First-principles data

| compound | space group | functional | result |
|---|---|---|---|
| Co3Ga | Immm | r2SCAN | unit cell volume (Z = 2) 92.16 Å³; volume per atom 11.52 Å³ |
| BaSrF2I2 | R-3m | PET-MAD-S 1.6+D3(BJ) (machine-learned potential) | unit cell volume (hexagonal axes, 18 atoms) 559.0 Å³; volume per atom 31.05 Å³ |
| Na2MnF4 | Fmmm | PBEsol | unit cell volume (28 atoms) 405.1 Å³ |
| TiRhAs | P-62m | r2SCAN | unit cell volume (Z = 3) 135.1 Å³ |
| Ta4Cr | R-3m | MACE-MPA-0 (machine-learned potential) | unit cell volume (hexagonal axes, 15 atoms) 250.7 Å³ |
| RbMnO4 | Pnma | HSE06 | unit cell volume (24 atoms) 440.1 Å³ |
| Nb3Cr | P63/mmc | PBEsol | unit cell volume (Z = 6) 396.1 Å³ |
| rutile GeO2 | - | LDA | unit cell volume (6 atoms) 55.20 Å³ |
| CrMnRh4Al2 | P4/mmm | WC | unit cell volume 107.5 Å³; number of atoms in the cell 8; volume per atom 13.43 Å³ |
| CaB2C2 | I4/mcm | LDA | unit cell volume 201.2 Å³; number of formula units Z 4 |
| CaMgBi | Pnma | r2SCAN+rVV10 | unit cell volume 342.0 Å³; number of atoms in the cell 12; volume per atom 28.50 Å³ |
| Li3AsSe4 | I-42m | r2SCAN | unit cell volume (16 atoms) 382.4 Å³; volume per atom 23.90 Å³ |
| Lu5Se4S | I4/mmm | PBEsol | unit cell volume 418.4 Å³; number of formula units Z 2; volume per atom 20.92 Å³ |
| CoInTiTe3 | P21/m | r2SCAN+rVV10 | unit cell volume 313.6 Å³; number of formula units Z 2 |
| Ti2HgBr4 | C2/m | rev-vdW-DF2 | unit cell volume 390.9 Å³; number of atoms in the cell 14 |
| NbMo3 | P2/m | SevenNet-l3i5 (machine-learned potential) | unit cell volume (Z = 1) 65.70 Å³; volume per atom 16.42 Å³ |